DFT results

Task: estimate the LDA result for Rh8CuAu [P4/m] (remark: doubtful: it includes the strain energy of another functional's geometry).
Answer: mixing enthalpy with respect to I4/m Rh4Cu and I4/m Rh4Au 1.738 meV atom⁻¹